PBEsol+SOC run on tetragonal CrPt3 (space group #139), spins up-up-down-down finished: near-Fermi-level density of states (DOS, window half-width ≈ 0.4 eV) = 1.070 states/eV per atom, largest atomic spin magnetic moment = 2.268 Bohr magnetons, max. abs. orbital moment on a single atom = 0.112 Bohr magnetons, energy relative to the ferromagnetically initialized state = -42.04 meV per Cr atom [measured: CrPt3 (Pm-3m): ordered moment 2.22 μB (for Cr, 300 K, ordered alloy)]